Calculated properties

| crystal | space group | theory | remark | result |
|---|---|---|---|---|
| ScVC2 | R-3m | PBE | - | conventional cell volume (hexagonal axes) 125.7 Å³; number of formula units Z 3 |
| Li9Pb7 | P4/mmm | r2SCAN | - | unit cell volume (Z = 1) 343.5 Å³ |
| hexagonal tungsten disilicide | P6_222 | r2SCAN | - | volume of the unit cell (9 atoms) 119.7 Å³; volume per atom 13.30 Å³ |
| AgVS2 | C2/m | r2SCAN | - | volume of the unit cell (Z = 4) 293.8 Å³ |
| KAg7Mg16Al8Te32 | I-42m | HSEsol | - | conventional cell volume (128 atoms) 4086 Å³ |
| Pr2CoAlO6 | P2/c | r2SCAN | - | volume of the unit cell (Z = 2) 215.4 Å³; volume per atom 10.77 Å³ |
| delafossite LuAgO2 | R-3m | r2SCAN | - | unit-cell volume (hexagonal axes) 188.3 Å³; number of atoms in the cell 12; volume per atom 15.69 Å³ |
| MnAuNiAl | Pmmm | LDA | not the ground state | unit-cell volume 51.56 Å³; number of atoms in the cell 4; volume per atom 12.89 Å³ |
| Ge4Si | R3m | HSE06 | - | conventional cell volume (hexagonal axes, 30 atoms) 669.3 Å³ |
| tetragonal pentamolybdenum trisilicide | - | r2SCAN-L | - | unit-cell volume (Z = 4) 457.9 Å³ |
| Fe2Pd3Ni3 | Pmmm | GAM | - | volume of the unit cell (8 atoms) 107.3 Å³ |
| samarium(III) telluride | Pnma | r2SCAN+rVV10 | - | unit-cell volume 628.0 Å³; number of formula units Z 4 |
| CaLa2Hg3 | P4/mmm | HSE06 | - | unit cell volume 175.8 Å³; number of formula units Z 1 |
| RaSrBr4 | R-3m | r2SCAN | - | unit cell volume (hexagonal axes) 674.8 Å³; number of formula units Z 3 |
| Ti3Ru2In3 | P-62m | r2SCAN | - | unit cell volume (8 atoms) 141.1 Å³ |
| LaHfNbO5 | P3 | r2SCAN | - | volume of the unit cell 798.6 Å³; number of formula units Z 7 |